crystal; space group; method; conventional cell volume [Å³]; number of atoms in the cell
cesium astatide (CsAt); No. 221; r2SCAN+rVV10; 99.92; 2